Calculated properties

Sc2RhGa [Fm-3m] by r2SCAN → average QTAIM charge of Sc 1.53 e, average QTAIM charge of Rh -1.92 e, average QTAIM charge of Ga -1.14 e
arsenic(III) selenide [Pnma, No. 62] by r2SCAN+D3(BJ) → lattice constant a 11.74 Å, b 3.710 Å, length of lattice vector c 11.33 Å, density 5.203 g/cc, mean nearest-neighbor separation 2.425 Å [experimental value: As2Se3 (amorphous): density = 4.6 g/cm³]
In$_{3}$P$_{2}$As [P-3m1, No. 164], ε_[0001] = -1%, uniaxial by PET-MAD-S 1.6 (machine-learned potential) → mean atomic volume 21.4 Å³/atom
SnTlRbCl$_{6}$ [P-31c, No. 163], 119Sn Mössbauer spectrum by r2SCAN+rVV10 → Sn Mössbauer isomer shift with respect to CaSnO$_{3}$ or SnO$_{2}$ 0.69 mm/s, electric quadrupole splitting at the tin nucleus -0.03 mm/s, principal component of the electric field gradient at the tin site 0.36 ×10²¹ V/m², tin electric field gradient (EFG) asymmetry parameter 0.00